DFT results

rock-salt LaAs (space group Fm-3m) / GGA-PBE / volume of the unit cell 237.6 Å³ / number of formula units Z 4
Tl2SiSe3 (space group P-1) / r2SCAN+rVV10 / volume of the unit cell 342.5 Å³ / number of atoms in the cell 12
CdBr2 (space group P3m1) / LDA / volume of the unit cell 246.2 Å³ / number of atoms in the cell 9
W4S2Te3Se3 (space group Pm) / rVV10 / volume of the unit cell (12 atoms) 270.2 Å³
Sn7S3SeTe3 (space group R3m) / GGA-PBEsol / volume of the unit cell (hexagonal axes, 42 atoms) 1132 Å³
Zn4HgMg3Se8 (space group P3m1) / r²SCAN / volume of the unit cell 397.7 Å³ / number of formula units Z 1
ordered Mg2Sn0.5Ge0.5O4 (space group F-43m) / r²SCAN / volume of the unit cell (56 atoms) 596.3 Å³
AlAu3Pd4 (space group Fmmm) / EAM (force field) (remark: doubtful: it relaxed to a cell whose proportions differ from the given one's by over 8%) / volume of the unit cell (32 atoms) 505.7 Å³
Zn4RbSb3 (space group P4/mmm) / r2SCAN+rVV10 / volume of the unit cell (Z = 1) 210.9 Å³
TiGe (space group I-4m2) / SevenNet-0 (machine-learned potential) / volume of the unit cell 68.03 Å³ / number of formula units Z 2 / volume per atom 17.01 Å³
AsSe (space group P21/c) / r2SCAN+rVV10 / volume of the unit cell 218.3 Å³ / number of formula units Z 4 / volume per atom 27.29 Å³
SrHgAs (space group P-6m2) / LDA / volume of the unit cell 76.70 Å³ / number of atoms in the cell 3
VTiLaO6 (space group P-1) / r2SCAN+rVV10 / volume of the unit cell 1002 Å³ / number of atoms in the cell 72 / volume per atom 13.91 Å³
CsSbO2 (space group C2/c) / r²SCAN / volume of the unit cell (16 atoms) 385.8 Å³
Al2GaP3 (space group C222) / LDA / volume of the unit cell 477.9 Å³ / number of atoms in the cell 24
Ga4NPAs2 (space group R3m) / GFN1-xTB (tight binding) / volume of the unit cell (hexagonal axes) 499.9 Å³ / number of atoms in the cell 24
IrSi2 (space group Pnnm) / r²SCAN / volume of the unit cell 93.40 Å³ / number of formula units Z 2 / volume per atom 15.57 Å³
Ta8Ti7LaC16 (space group P-1) / r²SCAN / volume of the unit cell (Z = 1) 359.0 Å³
ScGe3 (space group P63/mmc) / PET-MAD-S 1.6 (machine-learned potential) / volume of the unit cell (8 atoms) 147.2 Å³
KSeO4 (space group P-1) / MACE-MPA-0 (machine-learned potential) / volume of the unit cell 220.5 Å³ / number of atoms in the cell 12
Pd2Sn2Te5Se3 (space group P1) / GGA-PBEsol / volume of the unit cell 314.8 Å³ / number of atoms in the cell 12 / volume per atom 26.23 Å³
ordered Cd0.5Zn0.5Se (space group Cm) / GGA-PBEsol / volume of the unit cell 403.3 Å³ / number of atoms in the cell 16 / volume per atom 25.21 Å³
CaTiAu2Ge (space group I-4m2) / HSE / volume of the unit cell (10 atoms) 202.2 Å³ / volume per atom 20.22 Å³
Pt3Y2Si (space group Pc) / r²SCAN / volume of the unit cell (12 atoms) 230.9 Å³
Ir3Ge5 (space group P21/c) / r²SCAN / volume of the unit cell (Z = 8) 1055 Å³
Ga8Cu2Ni3 (space group Cmmm) / r²SCAN / volume of the unit cell (26 atoms) 372.3 Å³
antifluorite Rb2O (space group Fm-3m) / WC / volume of the unit cell 299.5 Å³ / number of formula units Z 4
Yb2InTaO6 (space group P21/c) / r²SCAN / volume of the unit cell (Z = 2) 250.4 Å³ / volume per atom 12.52 Å³
GaAg2Zr (space group I4/mmm) / GGA-PBEsol / volume of the unit cell (Z = 2) 140.4 Å³
YMg4Cu (space group Cmmm) / r²SCAN / volume of the unit cell 1054 Å³ / number of atoms in the cell 48 / volume per atom 21.95 Å³
Pb2Ni3O2 (space group R-3m) / GGA-PBEsol / volume of the unit cell (hexagonal axes) 328.9 Å³ / number of formula units Z 3
PbPd5Li2 (space group P4/mmm) / r²SCAN / volume of the unit cell (Z = 1) 119.4 Å³